Computed values

1. monoclinic Sb2AsS2 (C2/m, no. 12), Se_S center, 4i site at (0.2, 0, 0.74), under the growth conditions most favorable for the defect: r2SCAN+rVV10 with HSE06 band edges formation energy with Fermi level in mid gap 0.00 eV